Calculated properties

FePdNi (space group P-6m2) / mBEEF / electronic density of states near the Fermi level (within about 0.2 eV) 0.782 states/eV per atom / Fermi velocity averaged over the Fermi surface 3.571 10⁵ m/s / spin polarization ratio near the Fermi energy -68.16 % / maximum atom-resolved spin moment 3.126 Bohr magnetons / total energy with respect to the C2/m structure 68.06 meV per atom
magnesium cadmium zinc sulfide MgCdZn2S4 (space group No. 111) / DD-r²SCANH / calculated Eg 3.81 eV